| Compound | Symmetry | Method | Remark | Result | observed |
|---|---|---|---|---|---|
| Ti2Fe5AlB2 | P4/mbm | r2SCAN | - | energy above hull (E_hull) 153 meV per atom; cohesive energy per atom 5.19 eV atom⁻¹; DOS at EF 0.60 per eV per atom; band-structure Sommerfeld coefficient γ_band 14.2 mJ/(mol K²); density 6.54 g/cm³ | - |
| TlCrSeO6 | P312 | r2SCAN | - | energy above hull (E_hull) 83 meV per atom; cohesive energy per atom 3.97 eV atom⁻¹; DOS at EF 0.03 per eV per atom; band-structure Sommerfeld coefficient γ_band 0.72 mJ/(mol K²); density 7.04 g/cm³; E_form (SOC) -1.164 eV atom⁻¹ | - |
| La2Co2Al2C | C2/m | r2SCAN | - | energy above hull (E_hull) 55 meV per atom; cohesive energy per atom 4.94 eV atom⁻¹; DOS at EF 0.44 per eV per atom; band-structure Sommerfeld coefficient γ_band 7.21 mJ/(mol K²); density 5.75 g/cm³ | - |
| Tm2Pt | Pnma | r2SCAN | 4f levels left out | energy above hull (E_hull) 0.0 meV per atom; DOS at EF 0.81 per eV per atom; band-structure Sommerfeld coefficient γ_band 5.76 mJ/(mol K²); density 12.51 g/cm³; E_form (SOC) -1.097 eV atom⁻¹ | - |
| CuNdSi | P63/mmc | r2SCAN | - | energy above hull (E_hull) 0.0 meV per atom; DOS at EF 0.43 per eV per atom; band-structure Sommerfeld coefficient γ_band 3.06 mJ/(mol K²); density 6.43 g/cm³ | - |
| RuY5 | P4/mmm | r2SCAN | - | energy above hull (E_hull) 101 meV per atom; cohesive energy per atom 4.58 eV atom⁻¹; DOS at EF 0.78 per eV per atom; band-structure Sommerfeld coefficient γ_band 11.10 mJ/(mol K²); density 5.21 g/cm³ | - |
| TiZrN2 | I41/amd | r2SCAN | - | energy above hull (E_hull) 76 meV per atom; cohesive energy per atom 6.86 eV atom⁻¹; DOS at EF 0.41 per eV per atom; band-structure Sommerfeld coefficient γ_band 3.84 mJ/(mol K²); density 6.38 g/cm³ | - |
| HfZn | Cmcm | r2SCAN | - | energy above hull (E_hull) 26 meV per atom; cohesive energy per atom 4.14 eV atom⁻¹; DOS at EF 0.77 per eV per atom; band-structure Sommerfeld coefficient γ_band 3.62 mJ/(mol K²); density 11.18 g/cm³; E_form (SOC) -0.220 eV atom⁻¹ | - |
| OsDyB4 | Pbam | r2SCAN | 4f levels left out | energy above hull (E_hull) 0.0 meV per atom; DOS at EF 0.13 per eV per atom; band-structure Sommerfeld coefficient γ_band 1.92 mJ/(mol K²); density 10.77 g/cm³; E_form (SOC) -0.646 eV atom⁻¹ | - |
| CuNi2Mn | I-4m2 | r2SCAN | - | energy above hull (E_hull) 77 meV per atom; cohesive energy per atom 4.21 eV atom⁻¹; DOS at EF 0.83 per eV per atom; band-structure Sommerfeld coefficient γ_band 7.84 mJ/(mol K²); density 8.57 g/cm³ | - |
| Cu2RhCa6 | P21/c | r2SCAN | - | energy above hull (E_hull) 81 meV per atom; cohesive energy per atom 2.97 eV atom⁻¹; DOS at EF 0.57 per eV per atom; band-structure Sommerfeld coefficient γ_band 12.15 mJ/(mol K²); density 2.93 g/cm³ | - |
| Al3Ru4B2 | P4/mmm | r2SCAN | - | energy above hull (E_hull) 0.0 meV per atom; cohesive energy per atom 6.01 eV atom⁻¹; DOS at EF 0.25 per eV per atom; band-structure Sommerfeld coefficient γ_band 5.22 mJ/(mol K²); density 7.99 g/cm³ | - |
| MoNbTa6 | Cmmm | r2SCAN | - | energy above hull (E_hull) 32 meV per atom; cohesive energy per atom 7.51 eV atom⁻¹; DOS at EF 1.16 per eV per atom; band-structure Sommerfeld coefficient γ_band 21.92 mJ/(mol K²); density 14.94 g/cm³; E_form (SOC) -0.036 eV atom⁻¹ | - |
| Zn2CoLa5 | Pbam | r2SCAN | - | energy above hull (E_hull) 27 meV per atom; cohesive energy per atom 3.59 eV atom⁻¹; DOS at EF 1.07 per eV per atom; band-structure Sommerfeld coefficient γ_band 20.16 mJ/(mol K²); density 6.38 g/cm³ | - |
| MnLiCs2Br6 | P-3m1 | r2SCAN+U+rVV10 | - | energy above hull (E_hull) 8 meV per atom; DOS at EF 0.26 per eV per atom; band-structure Sommerfeld coefficient γ_band 6.0 mJ/(mol K²); density 4.38 g/cm³ | - |
| Bi5SnLa2 | Cmmm | r2SCAN+rVV10 | - | energy above hull (E_hull) 44 meV per atom; cohesive energy per atom 3.70 eV atom⁻¹; DOS at EF 0.54 per eV per atom; band-structure Sommerfeld coefficient γ_band 10.24 mJ/(mol K²); density 9.88 g/cm³; E_form (SOC) -0.613 eV atom⁻¹ | - |
| Pt2Te3 | R-3m | r2SCAN+rVV10 | - | energy above hull (E_hull) 0.0 meV per atom; cohesive energy per atom 4.37 eV atom⁻¹; DOS at EF 0.26 per eV per atom; band-structure Sommerfeld coefficient γ_band 3.05 mJ/(mol K²); density 10.7 g/cm³; E_form (SOC) -0.388 eV atom⁻¹ | - |
| Na3U2TiS6 | C2/m | r2SCAN | - | energy above hull (E_hull) 27 meV per atom; cohesive energy per atom 4.74 eV atom⁻¹; DOS at EF 0.26 per eV per atom; band-structure Sommerfeld coefficient γ_band 7.4 mJ/(mol K²); density 4.95 g/cm³; E_form (SOC) -1.687 eV atom⁻¹ | - |
| Nb4Ta3Ti4 | C2/m | r2SCAN | - | energy above hull (E_hull) 43 meV per atom; cohesive energy per atom 6.17 eV atom⁻¹; DOS at EF 1.38 per eV per atom; band-structure Sommerfeld coefficient γ_band 35.8 mJ/(mol K²); density 9.41 g/cm³; E_form (SOC) 0.036 eV atom⁻¹ | - |
| Y4CSe3 | I4/mmm | r2SCAN | - | energy above hull (E_hull) 101 meV per atom; cohesive energy per atom 5.61 eV atom⁻¹; DOS at EF 0.34 per eV per atom; band-structure Sommerfeld coefficient γ_band 6.48 mJ/(mol K²); density 5.60 g/cm³ | - |
| Pt3CuSn | C2/c | r2SCAN | - | energy above hull (E_hull) 56 meV per atom; cohesive energy per atom 5.14 eV atom⁻¹; DOS at EF 0.39 per eV per atom; band-structure Sommerfeld coefficient γ_band 4.55 mJ/(mol K²); density 16.38 g/cm³; E_form (SOC) -0.266 eV atom⁻¹ | - |
| WCr2CuO8 | Cmmm | r2SCAN+U | - | energy above hull (E_hull) 54 meV per atom; DOS at EF 0.41 per eV per atom; band-structure Sommerfeld coefficient γ_band 11.5 mJ/(mol K²); density 6.55 g/cm³; DOS(EF) (with SOC) 0.41 per eV per atom | - |
| Ce6Pa4O19 | Cm | r2SCAN | - | energy above hull (E_hull) 32 meV per atom; cohesive energy per atom 7.45 eV atom⁻¹; DOS at EF 0.55 per eV per atom; band-structure Sommerfeld coefficient γ_band 37.4 mJ/(mol K²); density 8.21 g/cm³; E_form (SOC) -3.895 eV atom⁻¹ | - |
| CaSrGe3 | Cmcm | r2SCAN | - | energy above hull (E_hull) 46 meV per atom; cohesive energy per atom 3.70 eV atom⁻¹; DOS at EF 0.32 per eV per atom; band-structure Sommerfeld coefficient γ_band 3.75 mJ/(mol K²); density 4.50 g/cm³ | - |
| AcMgPtZn2 | Imm2 | r2SCAN | - | energy above hull (E_hull) 40 meV per atom; cohesive energy per atom 3.39 eV atom⁻¹; DOS at EF 0.53 per eV per atom; band-structure Sommerfeld coefficient γ_band 6.30 mJ/(mol K²); density 8.89 g/cm³; E_form (SOC) -0.610 eV atom⁻¹ | - |
| AgHf2Mg | P4mm | r2SCAN | - | energy above hull (E_hull) 8 meV per atom; cohesive energy per atom 4.42 eV atom⁻¹; DOS at EF 0.31 per eV per atom; band-structure Sommerfeld coefficient γ_band 2.96 mJ/(mol K²); density 9.85 g/cm³; E_form (SOC) -0.097 eV atom⁻¹ | - |
| Fe2Si | P-3m1 | r2SCAN | - | energy above hull (E_hull) 28 meV per atom; cohesive energy per atom 4.87 eV atom⁻¹; DOS at EF 0.27 per eV per atom; band-structure Sommerfeld coefficient γ_band 1.89 mJ/(mol K²); density 7.33 g/cm³ | Fe2Si (phase not stated): density 7 g/cm³ |
| WNb3Ta4 | Pmna | r2SCAN | - | energy above hull (E_hull) 25 meV per atom; cohesive energy per atom 7.40 eV atom⁻¹; DOS at EF 1.14 per eV per atom; band-structure Sommerfeld coefficient γ_band 21.44 mJ/(mol K²); density 13.92 g/cm³; E_form (SOC) -0.008 eV atom⁻¹ | - |
| Pt2Ni6Cr | C2/m | r2SCAN | - | energy above hull (E_hull) 66 meV per atom; cohesive energy per atom 4.83 eV atom⁻¹; DOS at EF 0.94 per eV per atom; band-structure Sommerfeld coefficient γ_band 19.89 mJ/(mol K²); density 12.21 g/cm³; E_form (SOC) -0.078 eV atom⁻¹ | - |
| AlPt3Mn | C2/c | r2SCAN | - | energy above hull (E_hull) 71 meV per atom; cohesive energy per atom 5.55 eV atom⁻¹; DOS at EF 0.33 per eV per atom; band-structure Sommerfeld coefficient γ_band 3.85 mJ/(mol K²); density 15.03 g/cm³; E_form (SOC) -0.744 eV atom⁻¹ | - |
| GaZnAuMg | R3m | r2SCAN | - | energy above hull (E_hull) 65 meV per atom; cohesive energy per atom 2.63 eV atom⁻¹; DOS at EF 0.26 per eV per atom; band-structure Sommerfeld coefficient γ_band 2.48 mJ/(mol K²); density 8.16 g/cm³; E_form (SOC) -0.288 eV atom⁻¹ | - |
| AuCo6Y12 | Im-3 | r2SCAN | - | energy above hull (E_hull) 52 meV per atom; cohesive energy per atom 4.41 eV atom⁻¹; DOS at EF 0.84 per eV per atom; band-structure Sommerfeld coefficient γ_band 37.4 mJ/(mol K²); density 5.96 g/cm³; E_form (SOC) -0.138 eV atom⁻¹ | - |